DFT results

EuNiGe3 (I4mm) was studied in DFT-r2SCAN, where its conventional cell volume equals 183.7 Å³ and its number of formula units Z equals 2.
SnGe₄Se₂Te₃ (#107) was studied in DFT (LDA), where its unit-cell volume equals 506.8 Å³ and its number of formula units Z equals 2.
Within PET-OMat-S (machine-learned potential), Sr3CrN3 (P63/m) is found to have a cell volume (Z = 2) of 284.0 Å³.
Within r²SCAN+U+rVV10, TlBa₂MnCl₈ (thallium barium manganese chloride) (#2) is found to have a unit cell volume (Z = 1) of 334.0 Å³.